{"compound": "yttrium aluminum selenide Y3AlSe6", "space_group": "Cmc2_1", "method": "r²SCAN+rVV10", "distance to the convex hull [meV atom⁻¹]": 2, "cohesive energy per atom [eV/atom]": 5.19, "mass density [g/cc]": 4.95}
{"compound": "4Ha-tantalum(IV) selenide", "method": "DFT (r2SCAN)", "width of the transparency window above the lowest plasmon [eV]": 0.44, "hyperbolic window width ΔE [eV]": 0.30, "C*": 8, "color coordinate L*": 60, "CIE a*": -2, "b* component in CIE L*a*b* color space": -7}
{"compound": "Ba3As2O", "space_group": "Pbam", "method": "r²SCAN+rVV10", "root-mean-square displacement of barium atoms along a at 298 K [Å]": 0.117, "rms displacement of Ba along the b axis at 298 K [Å]": 0.118, "rms vibrational amplitude of barium in the c direction at 298 K [Å]": 0.101, "root-mean-square displacement of arsenic atoms along a at 298 K [Å]": 0.117, "rms displacement of As along the b axis at 298 K [Å]": 0.119, "rms vibrational amplitude of arsenic in the c direction at 298 K [Å]": 0.117}
{"compound": "rubidium neptunium chloride Rb2NpCl8", "space_group": "P-1", "method": "r²SCAN+rVV10 shifted to the HSE06 gap", "long-wavelength refractive index": 1.72, "high-frequency dielectric constant": 2.94, "index of refraction n for 589 nm light": 1.75, "long-wavelength birefringence": 0.192, "Δn(589 nm)": 0.220, "Abbe value": 29}
{"compound": "intermetallic LaIr3", "space_group": "R-3m", "method": "r²SCAN+rVV10, corrected for spin-orbit coupling", "formation energy [eV/atom]": -0.6}
{"compound": "TiMoS2SeTe", "space_group": "Pm", "method": "r²SCAN+D3(BJ)", "volume [A^3/atom]": 21}
{"compound": "H5NBr2", "space_group": "Imm2", "system": "at 6 GPa", "method": "rVV10", "lowest q = 0 optical phonon frequency ν_opt (minus sign if imaginary) [cm-1]": 100.7}
{"compound": "YO(NO3) (yttrium oxide nitrate)", "space_group": "Pcca", "system": "temp. 300 K", "method": "r²SCAN+rVV10", "upper cut-off frequency enclosing 50% of the integrated spectral thermal conductivity κ(ω) [cm-1]": 95, "upper cut-off frequency enclosing 90% of the integrated spectral thermal conductivity κ(ω) [cm-1]": 471}
{"compound": "intermetallic TiHf6Zr2", "space_group": "Amm2", "method": "DFT (r2SCAN)", "formation energy [eV/atom]": 0.0}
{"compound": "CaC2 (calcium dicarbide)", "space_group": "P-1", "method": "r²SCAN+rVV10", "remark": "doubtful", "electron effective mass m* [m_0]": 0.44}
{"compound": "In3AsSe3", "space_group": "Cm", "system": "temp. 300 K", "method": "r²SCAN+rVV10", "κL along a [W/(m·K)]": 1.9, "lattice contribution to the b-axis thermal conductivity [W/(m·K)]": 3.7, "c-axis lattice thermal conductivity [W/(m·K)]": 1.8}
{"compound": "barium nickel copper arsenide BaNiCuAs2", "space_group": "I-4m2", "method": "DFT (r2SCAN)", "CIELAB lightness": 61, "colour parameter a*": 9, "yellowness (b*)": 3, "C*": 9}
{"compound": "MoNi3", "space_group": "Pmmm", "system": "on the lattice of MoPt3", "method": "EAM (force field)", "lowest q = 0 optical phonon frequency ν_opt (minus sign if imaginary) [cm-1]": 15.61}
{"compound": "Cs3SnGe2Br9", "space_group": "P-3m1", "method": "r²SCAN+rVV10", "distance to the convex hull [meV atom⁻¹]": 16, "cohesive energy per atom [eV/atom]": 3.09, "mass density [g/cc]": 4.39, "formation energy per atom including spin-orbit coupling [eV/atom]": -1.268}
{"compound": "Y2GeSe", "space_group": "R-3m", "method": "r²SCAN+rVV10", "bulk modulus K [GPa]": 72}
{"compound": "magnesium molybdenum nitride Mg3MoN4", "space_group": "Pmn2_1", "system": "niobium dopant on a molybdenum site", "method": "r²SCAN with HSE06 band edges", "remark": "further charges may be stable", "(1-/0) level relative to the valence band maximum [eV]": 0.92, "(1-/0) level's depth below the conduction band minimum [eV]": 3.33}
{"compound": "InAlS2", "space_group": "Ima2", "method": "DFT (r2SCAN)", "electron effective mass m* [m_0]": 0.35}
{"compound": "hcp Ir", "space_group": "P63/mmc", "system": "+3.6% biaxial strain in the (11-20) plane", "method": "PET-OMat-S (machine-learned potential)", "remark": "without LO-TO splitting", "highest phonon wavenumber at q = 0 (without LO–TO splitting) [cm-1]": 160}
{"compound": "In3Al3P5Sb", "space_group": "P3m1", "system": "germanium dopant on an aluminum site (site 2 of 3), 1 of 12 replaced", "method": "DFT (r2SCAN)", "energy of substitution [eV]": 1.9}
{"compound": "intermetallic Ta2Mn3Os", "space_group": "R-3m", "method": "DFT (r2SCAN)", "Fermi-level density of states [per eV per atom]": 0.83}
{"compound": "strontium arsenide Sr3As14", "space_group": "P2_1/c", "method": "hybrid DFT (HSE06)", "computed smallest direct gap [eV]": 1.84}
{"compound": "lithium gallium rhodium oxide LiGaRh4O8", "space_group": "F-43m", "system": "temp. 600 K", "method": "DFT (r2SCAN)", "cutoff frequency for 50% of the phonon heat transport in 100 nm grains [cm-1]": 100, "cutoff frequency for 90% of the phonon heat transport in 100 nm grains [cm-1]": 213}
{"compound": "strontium platinum aluminum boride Sr2Pt6AlB", "space_group": "R-3m", "method": "DFT (r2SCAN)", "real permittivity ε′ at 633 nm": -0.39, "absorptive part ε2 of the complex permittivity for 633 nm light": 24}
{"compound": "BeCdSSe (11-20) surface", "space_group": "P3m1", "system": "9.5 Å thick film", "method": "hybrid DFT (HSE06)", "surface ionisation energy [eV]": 5.9}
{"compound": "intermetallic Pd2In3", "space_group": "P-3m1", "system": "[11-20] axis strained uniaxially by -1%", "method": "HISS", "lowest q = 0 optical phonon frequency ν_opt (minus sign if imaginary) [cm-1]": 90.29}
{"compound": "AlVO4 (aluminium orthovanadate)", "space_group": "Cmcm", "method": "r²SCAN+D3(BJ)-ATM", "directionally averaged hole effective mass (harmonic mean) [m_0]": 1.908, "highest zone-center phonon frequency of the computed cell [cm-1]": 991.9}
{"compound": "intermetallic Ti4Ir3Zn", "space_group": "Fmmm", "method": "DFT (r2SCAN)", "bare Drude plasma energy [eV]": 3.65, "lowest bare plasma energy over all polarisations [eV]": 3.28, "lowest plasmon energy [eV]": 13.79, "solar absorptance of an opaque sample [%]": 42, "luminous transmittance of a 10 nm thick film [%]": 21, "energy width ΔE of the hyperbolic window [eV]": 0.00}
{"compound": "intermetallic Co4CuGa5 (110) surface", "space_group": "P4/mmm", "system": "6.0 Å thick film", "method": "hybrid DFT (HSE06)", "remark": "doubtful", "electron work function [eV]": 4.3}
{"compound": "erbium platinum phosphide ErPtP", "space_group": "F-43m", "method": "rVV10+U", "net spin moment [μB/atom]": 1.0}
{"compound": "bismuth diselenide (100) [C2/m] on top of barium titanate (100) [P4mm]", "method": "r²SCAN+rVV10", "work of separation [J/m²]": 0.682, "shortest film–substrate distance [Å]": 2.30, "interfacial dipole [eV]": 0.401}
{"compound": "Ag4PtSe3", "space_group": "P63/mmc", "method": "r²SCAN+rVV10", "volume [A^3/atom]": 19}
{"compound": "intermetallic Mg6Rh2Ir", "space_group": "P-3m1", "method": "DFT (r2SCAN)", "reflectance (λ = 450 nm) [%]": 46, "reflectance (λ = 550 nm) [%]": 56, "reflectance (λ = 633 nm) [%]": 61, "reflectance (λ = 650 nm) [%]": 61}